First-principles data

Calculations on the 121Sb Mössbauer spectrum of Ba2Cu2SbP (P-6m2) with r2SCAN+rVV10 yield an isomer shift against InSb (Sb) of 1.83 mm/s, a quadrupole coupling (Sb) of 1.76 mm/s, a field gradient Vzz (Sb) of -4.01 ×10²¹ V/m² and a field gradient's asymmetry (Sb) of 0.00. With PET-MAD-S 1.6 (machine-learned potential), we obtain for CaSn2S3 (P-3m1) a volume of 24.5 Å³/atom. With DFT (r2SCAN), we obtain for La2O2(O2) (C2/m) a mean electron effective mass of 0.91 m_e. Calculations on Ca2CuPtN (P4/mmm) with DFT (r2SCAN) yield an elastic constant C33 of 238.8 GPa, an elastic constant C44 of 36.75 GPa, a Poisson's ratio (Hill average) of 0.264, a longitudinal speed of sound in a polycrystal of 4.814 km/s, a transverse speed of sound in a polycrystal of 2.728 km/s and an elastic Debye temperature of 347.0 K. With r2SCAN+U, we obtain for Ba4Y2Cu5PdO14 (Fmmm) a field gradient Vzz (Ba) of 7.65 ×10²¹ V/m², a field gradient's asymmetry (Ba) of 0.98, a quadrupole coupling size (Ba) of 43.7 MHz, a highest NQR line (Ba) of 25.1 MHz, a field gradient Vzz (Y) of -1.59 ×10²¹ V/m² and a field gradient's asymmetry (Y) of 0.98. Calculations on vanadium pentoxide (V2O5) (Cc) with DFT (r2SCAN) yield an elastic constant (C11) of 160 GPa, an elastic constant (C12) of 39.5 GPa, an elastic constant (C13) of 38.2 GPa, an elastic constant (C22) of 45.7 GPa, an elastic constant (C23) of 1.5 GPa and an elastic constant (C33) of 53.3 GPa. Calculations on the Sr5Hg2 (100) surface (C2/c) with DFT-PBEsol yield a work function of 2.48 eV. Calculations on CrNiP (P-62m) with DFT (r2SCAN) yield a states at the Fermi level of 0.24 per eV per atom. Calculations on MnH10C8O12 (P-1) with r2SCAN+U+rVV10 yield an elastic constant (C45) of -4.0 GPa, an elastic constant (C46) of 0.0 GPa and an elastic constant (C56) of 4.1 GPa. Calculations on TlCrGeTe3 (P21/m) with r2SCAN+rVV10 yield a net magnetic moment of 0.50 μB/atom. With r2SCAN+rVV10, we obtain for glassy (Ta2O5)0.089(ZrO2)0.168(La2O3)0.028(TeO2)0.715 (remark: a learned potential made the glass) a mean Born charge (La) of 4.48 e, a mean Born charge (O) of -2.30 e, a mean Born charge (Ta) of 6.23 e, a mean Born charge (Te) of 4.11 e and a mean Born charge (Zr) of 5.43 e. With PET-OMAD-S (machine-learned potential), we obtain for the neutral Mo_W defect in WMo5N3 (P3m1) (36-atom supercell, referenced to the pure elements) a formation energy of -0.28 eV.